Calculated properties

[r2SCAN] tetragonal Sc₂ZrAl₅ (space group I4/mmm): E_form = -0.5 eV atom⁻¹
[PBEsol] rhombohedral Na₂RbRhCl₆ (space group R3): E_form = -1.4 eV atom⁻¹
[r2SCAN] PuPd6Au (space group P4/mmm): E_form = -0.4 eV atom⁻¹
[WC] CaBF5 (space group Pmn21): E_form = -3.4 eV atom⁻¹
[r²SCAN+U] monoclinic Ag₂PbFeF₈ (space group P2/m): E_form = -2.0 eV atom⁻¹
[r²SCAN+rVV10] monoclinic Rb₃K₂SrBr₆ (space group C2/m): E_form = -1.9 eV atom⁻¹
[LDA] Ag2GeSeTe2 (space group Cmc21) (remark: doubtful: it includes the strain energy of another functional's geometry): E_form = 0.0 eV atom⁻¹
[r2SCAN] Ca3Nb2O8 (space group R-3m): E_form = -3.1 eV atom⁻¹
[r²SCAN+SOC] TaRh2Zn (space group P4/mmm): E_form = -0.5 eV atom⁻¹
[HSE06+D3] tetragonal TlBi₇O₈Cl₈ (space group P4mm): E_form = -1.3 eV atom⁻¹
[r2SCAN] orthorhombic CuCrZrSe₄ (space group Imma): E_form = -1.0 eV atom⁻¹
[SevenNet-0 (machine-learned potential)] orthorhombic Ca₃Zn₉InGa₂ (space group Fmm2): E_form = -0.3 eV atom⁻¹
[r²SCAN+rVV10] tetragonal Tl₂NbO₃F (space group I4mm): E_form = -2.2 eV atom⁻¹
[HSE06] rhombohedral Ni₂AuIn₄ (space group R3̄m) (remark: doubtful: it includes the strain energy of another functional's geometry): E_form = -0.2 eV atom⁻¹
[r2SCAN] monoclinic ordered CoSb₀.₂₅As₀.₇₅ (space group Pm): E_form = -0.1 eV atom⁻¹
[r²SCAN+D4] Sb5Te4 (space group P-3m1): E_form = 0.0 eV atom⁻¹